With HSE06, we obtain for a V$_{O}$ center in scandium niobate (ScNbO$_{4}$) in Pnc2 (4c lattice site at (0.19, 0.21, 0.29) in reduced coordinates) (remark: further charges may be stable) a transition level above valence band (+2/+1) of 3.47 eV, a transition level below conduction band (+2/+1) of 1.45 eV, a transition level above valence band (+1/0) of 4.19 eV and a transition level below conduction band (+1/0) of 0.72 eV.
Calculations on Ni$_{5}$P$_{6}$TeO$_{24}$ in R3 with r2SCAN+U shifted to the HSE06 gap yield a theoretical onset above band gap of 0.00 eV, an onset of direct absorption at 10 per μm of 0.39 eV, a direct absorption at 589 nm of 6.5 per μm and an efficiency of an ideal solar cell 0.5 μm thick by direct absorption of 7.4 %.